First-principles data

## Na3LiV4O12 in C2, monoclinic
MACE-MPA-0 (machine-learned potential) results
unit cell volume: 589.4 Å³
number of atoms in the cell: 40

## BaSrPdO2Se in I4/mmm, tetragonal
r2SCAN meta-GGA results
cell volume (24 atoms): 483.3 Å³

## NaTi2MoO6 in Cm, monoclinic
r2SCAN+U results
unit cell volume (20 atoms): 273.2 Å³

## Li2CaY3S6 in C2/m, monoclinic
r2SCAN meta-GGA results
cell volume (Z = 2): 504.7 Å³

## La2VO5 in P-1, triclinic
r2SCAN+U results
cell volume V: 492.5 Å³
number of atoms in the cell: 32

## In2Ga4AlAuSb8 in Cm, monoclinic
DFT (PBE) results
volume of the unit cell: 1012 Å³
number of atoms in the cell: 32
volume per atom: 31.61 Å³

## Sc2InYN4 in P2/m, monoclinic
PET-MAD-S 1.6 (machine-learned potential) results
volume of the unit cell: 100.1 Å³
number of formula units Z: 1

## Ga2TeSe in R3m
r2SCAN+rVV10 results
cell volume V (hexagonal axes): 330.5 Å³
number of formula units Z: 3

## La6SiSe2S3 in C2/m, monoclinic
r2SCAN+rVV10 results
unit cell volume (24 atoms): 649.9 Å³
volume per atom: 27.08 Å³

## Al3As2Sb in I-4m2, tetragonal
DFT (PBEsol) results
cell volume V: 298.4 Å³
number of atoms in the cell: 12

## CaYPd6B in R-3m, rhombohedral
r2SCAN meta-GGA results
unit cell volume (hexagonal axes): 862.4 Å³
number of atoms in the cell: 54
volume per atom: 15.97 Å³

## CdNbO3 in R-3, rhombohedral
DFT (PBEsol) results
volume of the conventional unit cell (hexagonal axes, 30 atoms): 436.6 Å³

## Hf2VNbN4 in P3m1, trigonal
r2SCAN+rVV10 results
conventional cell volume (Z = 1): 84.96 Å³
volume per atom: 10.62 Å³

## Li4TiSe4 in I-42m, tetragonal
r2SCANh results
unit cell volume (Z = 2): 422.5 Å³

## KLaSn2O6 in P4/mmm, tetragonal
MACE-MPA-0 (machine-learned potential) results
cell volume: 138.2 Å³
number of atoms in the cell: 10

## TiMoF8 in P-3, trigonal
r2SCAN+U+rVV10 results
unit-cell volume (Z = 6): 888.0 Å³

## SrMg2Pd in Cmcm, orthorhombic
HSE06 hybrid DFT results
cell volume (Z = 4): 410.0 Å³
volume per atom: 25.63 Å³

## PrCo9Si4 in I4/mcm, tetragonal
r2SCAN meta-GGA results
unit cell volume (56 atoms): 688.2 Å³

## In3AlSbP2As in Ima2, orthorhombic
r2SCAN meta-GGA results
conventional cell volume: 868.7 Å³
number of atoms in the cell: 32

## SrSc2HfO6 in P-6m2
PET-OMat-S (machine-learned potential) results
conventional cell volume (Z = 1): 145.3 Å³

## fluorite ThO2
SevenNet-l3i5 (machine-learned potential) results
unit cell volume (12 atoms): 177.4 Å³
volume per atom: 14.79 Å³

## CaRhBi in Pnma, orthorhombic
PET-OMat-S (machine-learned potential) results
unit cell volume: 284.6 Å³
number of atoms in the cell: 12

## BaHgS2 in R-3m
SevenNet-l3i5 (machine-learned potential) results
cell volume V (hexagonal axes): 479.2 Å³
number of atoms in the cell: 12

## Fe3Co2Ni7 in P-4m2
MEAM (force field) results
unit cell volume: 135.0 Å³
number of formula units Z: 1